Computed values

[r²SCAN] triclinic Ta2Nb6Mo (P-1): theoretical band gap = 0.00 eV
[HSE06 + SOC] tetragonal CaMoO4 (I4_1/amd), conduction electrons: Seebeck coefficient at 600 K (doping 1e+18 per cm³) = -606 μV/K, Seebeck coefficient at 600 K (doping 1e+19 per cm³) = -408 μV/K, Seebeck coefficient at 600 K (doping 1e+20 per cm³) = -217 μV/K, Seebeck coefficient at 600 K (doping 1e+21 per cm³) = -71 μV/K
[rVV10] monoclinic NbMo3S3Se5 (Cm), N replacing S (next to 2 Mo and 1 Nb), 1 out of 6 (remark: doubtful: it relaxed to a cell whose proportions differ from the given one's by over 8%): density of states within about 0.4 eV of the Fermi level = 0.372 states/eV per atom
[r²SCAN] orthorhombic Cu2GeSTe2 (Imm2): formation energy = -0.18 eV/atom
[r²SCAN] cubic HfMn5 (F-43m): formation energy = -0.01 eV/atom
[r²SCAN] K2Cu3RhF12 (C2): energy above hull = 31 meV/atom, cohesive energy = 3.75 eV/atom, density = 3.65 g/cm³
[r²SCAN] orthorhombic Ta6Mo5Co (Immm): bulk modulus = 232 GPa
[r²SCAN] orthorhombic Ti3Pd4Si4 (Immm): states at the Fermi level per eV per atom of its element (Ti 3d) = 0.63, states at the Fermi level per eV per atom of its element (Pd 4d) = 0.15, states at the Fermi level per eV per atom of its element (Si 3p) = 0.13
[r2SCAN+rVV10] tetragonal copper indium diselenide (110)/tetragonal AlGaAs2(112) [zincblende (110)], lattice match 2: work of separation = 1.44 J/m², shortest distance across = 2.33 Å, interface dipole = 0.03 eV
[rVV10] orthorhombic Sn6SiS6O2 (Imm2): electron effective mass = 0.48 m_e
[HSE06 + SOC] SrGeSe2 (Pmc21): undoped Seebeck coefficient with scattering by density of states (600 K) = -743 μV/K, undoped Seebeck coefficient with scattering by density of states (900 K) = -567 μV/K
[r2SCAN shifted to the HSE06 gap] monoclinic Ac2HgPuO8 (P2/m): theoretical onset above band gap = 0.08 eV, onset of direct absorption at 10 per μm = 2.28 eV, direct absorption at 589 nm = 7.7 per μm, efficiency of an ideal solar cell 0.5 μm thick by direct absorption = 25.5 %
[r2SCAN+rVV10] amorphous Si93Ca7 oxynitride with 51% N (remark: a learned potential made the glass): mean Born charge (Ca) = 2.44 e, mean Born charge (N) = -2.18 e, mean Born charge (O) = -1.85 e, mean Born charge (Si) = 3.16 e
[GGA-PBEsol] hexagonal V4AuCuC2 (P-6m2), Zn replacing Cu, 1 out of 4: density of states within about 0.4 eV of the Fermi level = 0.649 states/eV per atom
[HSE06 + SOC] pyrargyrite (Ag3SbS3), conduction electrons: Seebeck coefficient at 900 K (doping 1e+18 per cm³) = -661 μV/K, Seebeck coefficient at 900 K (doping 1e+19 per cm³) = -463 μV/K, Seebeck coefficient at 900 K (doping 1e+20 per cm³) = -271 μV/K, Seebeck coefficient at 900 K (doping 1e+21 per cm³) = -106 μV/K
[r²SCAN] tetragonal TiRh5Ga2 (I4/mmm): bulk modulus = 230 GPa